At the r2SCAN meta-GGA level, Ag₂Sr₅O₈ (I4/mmm) (at 300 kelvin) shows a lattice thermal conductivity of 4.5 W m-1 K-1, a lattice thermal conductivity without isotope scattering of 4.5 W m-1 K-1, a polycrystalline lattice thermal conductivity (100 nm grain size) of 3.3 W m-1 K-1, a thermal diffusivity due to phonons of 1.9 mm²/s, a volumetric heat capacity at constant volume of 2.36 MJ/(m³ K) and a heat-capacity-weighted anharmonic linewidth (% of frequency) of 2.8.
At the HSE06 hybrid DFT level, iodine replacing tellurium in sphalerite-type CdTe shows a defect magnetic moment μ in the q = +1 state of 0 μB.
At the r2SCAN+rVV10 and PBEsol+U level, Al₂MnTe₄ (I4̄2m) shows a largest ωLO among the polar modes of 370 cm-1.
According to r2SCAN+U, Ru₃CuSr₄O₁₂ (I4/mmm) has a density of states at the Fermi level of 0.059 per eV per atom.
At the r2SCAN meta-GGA level, GaLa₈Ge₅ (I4̄) shows a spontaneous magnetization of 0.016 T and a spin polarization ratio at the Fermi level of -29 %.
According to r2SCAN+rVV10, PtH2Cl6 (C2/c) has a ⟨q_Bader⟩(Pt) of 1.05 e, a ⟨q_Bader⟩(H) of 0.36 e and a ⟨q_Bader⟩(Cl) of -0.29 e.
According to r2SCAN+rVV10, C₅H₁₀Cl₂O₂ (Cc) has a density of states effective mass for electrons of 6.6 m_e, an effective conduction band density of states (300 K) of 4.2e+20 cm⁻³, a ΔE to next CB of 0.00 eV, a hole mass of 13 m_e, a valence band DOS mass of 16 m_e and a NV (300 K) of 1.6e+21 cm⁻³.
At the r2SCAN+U+rVV10 level, CrTl₄Br₆ (P4/mnc) shows a DOS-weighted average of E − E_VBM over occupied Br 4p states of -2.78 eV.
At the r2SCAN meta-GGA level, Al₂PtPdTi₂ (P6̄m2) shows a calculated SOC-corrected band gap of 0.00 eV.
At the r2SCAN meta-GGA level, Co₃ZrGe₂ (C2/m) shows a density of states at the Fermi level of 0.49 per eV per atom.
According to r2SCAN+U, NpFeK₂O₆ (Fm3̄m) has a separation of the two highest valence bands in the VBM spin channel of 0.00 eV.
According to r2SCAN meta-GGA, Li₄O₃H₃I (P2₁/m) has a splitting of the top two valence bands of 0.00 eV.